| Formula | Symmetry | System | Theory | Longest distance from H to its first shell of neighbours [Å] |
|---|---|---|---|---|
| C₇H₆ClNO₂ | #2 | - | HSE06+D3 | 1.089 |
| C11H7N | P21 | +2.25% biaxial strain in the (001) plane | r2SCAN+D3(BJ) | 1.085 |